compound  space group  system  method  remark  result
SrTe2  #62  -  r2SCAN+rVV10  -  bulk modulus B0 40 GPa
Ba4NiSbO8  #65  -  r2SCAN+U  -  elastic tensor component C44 39.7 GPa; elastic tensor component C55 11.6 GPa; elastic tensor component C66 38.9 GPa
RbRhF5  Imma  -  r2SCAN shifted to the HSE06 gap  -  long-wavelength refractive index 1.64; electronic dielectric constant 2.70; real part of the complex refractive index at 589 nm 1.69; birefringence Δn at long wavelengths 0.025; birefringence Δn at 589 nm 0.009; direct absorption edge (α = 1 μm⁻¹) 3.35 eV
ZrO(SO4) (zirconium oxysulfate)  #15  -  r2SCAN + SOC  -  spin-orbit-induced spin splitting in the valence band 0.00 meV; k-linear spin-splitting coefficient of the valence band 0.00 eV Å; spin-splitting energy ΔE (CB) 0.00 meV; spin-splitting parameter α of the conduction band 0.00 eV Å
In2GeS4(100) surface  #12  terminated by half a layer of Ge, with S beneath, from the bulk band edges  r²SCAN  -  valence band maximum below the vacuum level 5.10 eV
amorphous O-La-Hf (18.2 at.% La and 18.2 at.% Hf, balance O)  -  H_i, site-to-site average  HSE06  this method failed its lab check; a learned potential made the glass; only 3 of 6 sites gave a value  Anderson effective correlation energy U for the 0 charge state -2.90 eV
FeNiCuGe2  #51  -  r²SCAN  -  main component Vzz of the EFG tensor at Fe -3.73 ×10²¹ V/m²; asymmetry parameter of the electric field gradient at Fe 0.43; main component Vzz of the EFG tensor at Ni 0.46 ×10²¹ V/m²; asymmetry parameter of the electric field gradient at Ni 0.58; modulus of the nickel nuclear quadrupole coupling e²Qq/h 1.80 MHz; Ni NQR frequency ν_NQR (highest line) 0.946 MHz
MnV2O2F8  #12  pressurized to 1 GPa  r2SCAN+rVV10  -  max. atomic spin moment ms 4.469 Bohr magnetons
TlSb3S5  #14  -  r2SCAN+rVV10  -  average Bader volume per Tl atom 28.6 Å3; average Bader volume per Sb atom 22.6 Å3; average Bader volume per S atom 27.1 Å3
Hf3Te  Pm-3n  -  PBEsol  -  E_f -0.24 eV/atom
FeZr2F11  #72  -  r2SCAN+U  has imaginary modes; without LO-TO splitting  highest phonon wavenumber at q = 0 (without LO–TO splitting) 689 cm-1
CaSc2O4 (calcium scandate)  #227  positive charge carriers (holes)  r2SCAN + SOC  -  highest power factor normalised by the relaxation time at 300 K 40 ×10¹⁰ W/(m K² s); highest power factor normalised by the relaxation time at 600 K 53 ×10¹⁰ W/(m K² s); highest power factor normalised by the relaxation time at 900 K 52 ×10¹⁰ W/(m K² s)
Y6AsN2S2  C2/m  Sc substituting for Y (site 1 of 2), 1 in 24  r²SCAN  -  density of states within about 0.4 eV of the Fermi energy 0.368 states/eV per atom
Tl2ThAs2O6  #12  -  r2SCAN+rVV10  -  electron effective mass along [010] 0.57 m0; effective mass of electrons at an angle of 2° to the crystallographic c axis 1.2 m0; mn* at 2° to the bc-plane normal 1.7 m0
1L-PtSeS/1L-WSSe  -  -  r2SCAN+rVV10 with HSE06 band edges  this method failed a lab check: barrier for holes  valence band offset of WSSe with respect to PtSeS 1.40 eV
Sc5HfN4  #12  -  r²SCAN  -  hyperbolic bandwidth 0.00 eV; mean interband ε″ (800–2500 nm) 25
Sr2Zn3Ge  #25  -  r²SCAN  -  E_f -0.41 eV/atom
Rb2NaNpSe4  #10  -  r2SCAN+rVV10  -  splitting between the top valence band and the next same-spin band 0.04 eV
ordered Cs0.6Na0.4Br  #71  -  r2SCAN+rVV10  -  electron m* (∥ a) 0.37 m0; effective electron mass in the c direction 0.38 m0; electron effective mass along [010] 0.39 m0
Mn3TeO8  #1  -  r2SCAN+U and HSE06  -  static k value 14.0
HfCo2Ga  #194  W_Hf, W doping level: 25%  r²SCAN  -  lattice constant a 3.991 Å; cell parameter along the c axis 7.863 Å; average distance from the dopant site to its 14 nearest neighbors 2.750 Å; per-atom volume change ΔV/V0 -2.562 %
CaCu2O4  #88  small electron polaron  r²SCAN  no self-trapped carrier was found  polaron self-trapping energy 0.00 eV
Cd2GeAs4  #62  -  r²SCAN  -  bulk modulus B0 50 GPa
Sr2AgZn5  #63  -  r²SCAN  -  450 nm reflectance 69 %; 550 nm reflectance 69 %; 633 nm reflectance 72 %; 650 nm reflectance 72 %